Calculated properties

With HSE06, we obtain for I3 S24 Sb1 (space group R3m) a calculated lowest direct bandgap of 3.21 eV, a calculated Eg (with SOC) of 3.11 eV and a calculated direct band gap with SOC of 3.13 eV. When it is measured, the band gap is 2.52 eV.